First-principles data

## Y5AsSb4 [I4/mmm, No. 139]
GGA-PBEsol results
volume of the unit cell: 553.3 Å³
number of formula units Z: 2

## ZnHg2PbTe4 [P3m1, No. 156]
r²SCAN results
cell volume (8 atoms): 289.6 Å³